Calculated properties

rhombohedral SrAl₂B₂O₇ (R32) by N12 => unit cell volume (hexagonal axes, Z = 3) 492.8 Å³
rhombohedral Mg₃Al₂O₆ (R3m) by DFT (PBEsol) => unit cell volume (hexagonal axes) 346.8 Å³, number of formula units Z 3
SrCaFe4As4 (Cmmm) by DFT (PBE) => unit cell volume 352.0 Å³, number of formula units Z 2
tetragonal AgGaSe₂ (P4̄m2) by r2SCAN+rVV10 => unit cell volume (4 atoms) 97.72 Å³
orthorhombic ordered Mg₁.₅Zn₀.₅Au (Cmmm) by PET-OMAD-S (machine-learned potential) => unit cell volume (12 atoms) 205.8 Å³
rhombohedral Ag₈TeF₆ (R3̄) by DFT (r2SCAN) => unit cell volume (hexagonal axes) 716.6 Å³, number of atoms in the cell 45
Y2GeHfO7 (Cm) by DFT (r2SCAN) => unit cell volume 331.9 Å³, number of formula units Z 2
monoclinic Ba₂CoIr₃Cu₂ (Pm) by DFT (PBEsol) => unit cell volume 172.5 Å³, number of atoms in the cell 8
trigonal In₃GaSe₃S (P3m1) by r2SCAN+rVV10 => unit cell volume 219.3 Å³, number of formula units Z 1
PbBiAsO5 (P-1) by DFT (PBEsol) => unit cell volume (16 atoms) 255.2 Å³, volume per atom 15.95 Å³
LaF2Cl (R-3m) by PBEsol+D3 => unit cell volume (hexagonal axes, Z = 6) 429.0 Å³, volume per atom 17.87 Å³
hexagonal Hf₄ZnGaN₂ (P6̄m2) by WC => unit cell volume 121.5 Å³, number of formula units Z 1
ScTiAg4 (P4/mmm) by DFT (r2SCAN) => unit cell volume (6 atoms) 106.3 Å³
orthorhombic SrGa₂B₂O₇ (Cmcm) by hybrid DFT (HSE06) => unit cell volume 564.5 Å³, number of formula units Z 4
Nb2Mo4RhPt (Pmmm) by DFT (PBEsol) => unit cell volume 125.0 Å³, number of formula units Z 1
trigonal Bi₂In₂Se₅ (P3m1) by r2SCAN+rVV10 => unit cell volume 264.2 Å³, number of atoms in the cell 9
orthorhombic CaCuIn₂ (Cmcm) by DFT (r2SCAN) => unit cell volume 353.9 Å³, number of formula units Z 4, volume per atom 22.12 Å³
trigonal Ti₄Si₂CN (P3̄m1) by DFT-LDA => unit cell volume (Z = 1) 96.58 Å³
hexagonal AuScO₂ (P6₃/mmc) by r2SCAN+rVV10 => unit cell volume (Z = 2) 109.1 Å³, volume per atom 13.64 Å³
tetragonal TiTaNiSi₅ (P4/mmm) by SevenNet-0 (machine-learned potential) => unit cell volume (Z = 1) 112.3 Å³
trigonal K₃Mg₂VF₉ (P3̄m1) by r2SCAN+U => unit cell volume (Z = 1) 196.3 Å³
Ge2SbGaTe5 (P3m1) by rev-vdW-DF2 => unit cell volume (Z = 1) 254.5 Å³
rhombohedral Y₃ScO₆ (R3̄) by DFT (r2SCAN) => unit cell volume (hexagonal axes) 848.4 Å³, number of atoms in the cell 60
orthorhombic Mg₁₁Zn₂₄SnO₃₆ (Fmm2) by r2SCANh => unit cell volume 3424 Å³, number of atoms in the cell 288, volume per atom 11.89 Å³